First-principles data

* HgTaS2 (Pmc2_1, #26): r2SCAN+rVV10, for the best-conducting or the mean polarisation energy ħω_pl of the lowest plasma resonance (highest-conductivity or mean polarisation) 2.07 eV
* Ca2Pb5Si (P4/mmm, #123), wavelength: 532, thickness: 10: PBEsol, for the best-conducting or the mean polarisation energy ħω_pl of the lowest plasma resonance (highest-conductivity or mean polarisation) 12.55 eV
* MgPtP (F-43m): r2SCAN, for the best-conducting or the mean polarisation (remark: above a zero of ε1 at 2.21 eV that is too damped to count) energy ħω_pl of the lowest plasma resonance (highest-conductivity or mean polarisation) 18.21 eV
* BaPdAl3 (I4mm, #107), wavelength: 633, thickness: 10: PBEsol, for the best-conducting or the mean polarisation energy ħω_pl of the lowest plasma resonance (highest-conductivity or mean polarisation) 11.43 eV
* NaLi2Au (Fm-3m): r2SCAN, for the best-conducting or the mean polarisation energy ħω_pl of the lowest plasma resonance (highest-conductivity or mean polarisation) 3.72 eV
* Hg4BClF3 (P1, #1): r2SCAN+rVV10, for the best-conducting or the mean polarisation energy ħω_pl of the lowest plasma resonance (highest-conductivity or mean polarisation) 4.77 eV
* ordered AgTe1.5Se0.5 (P-3m1, #164): r2SCAN+rVV10, for the best-conducting or the mean polarisation energy ħω_pl of the lowest plasma resonance (highest-conductivity or mean polarisation) 16.05 eV
* TlInTe (P-3m1, #164), wavelength: 633, thickness: 10: r2SCAN+rVV10, for the best-conducting or the mean polarisation energy ħω_pl of the lowest plasma resonance (highest-conductivity or mean polarisation) 5.76 eV, photon energy for an interband contribution of 1 to the imaginary permittivity (light polarized along the best-conducting direction or polarization-averaged) 0.49 eV